DFT results

compound & space group & method & remark & result \\
\hline
eta-carbide-type Ti$_{4}$Cu$_{2}$O & - & r²SCAN & the magnetic order is undecided & magnetic moment 2.21 μB/formula unit \\
scandium oxyiodide & R$\bar{3}$m, no. 166 & r2SCAN+D4 & - & total spin moment per formula unit 0.00 μB \\
Na$_{4}$CaO$_{3}$ & P$\bar{1}$, no. 2 & r²SCAN & - & M$_{tot}$ 0.00 μB per formula unit \\
CdMnTe$_{2}$ & P$\bar{3}$m1, no. 164 & PBE+SOC & another spin order may be lower & total magnetic moment per formula unit 4.82 μB \\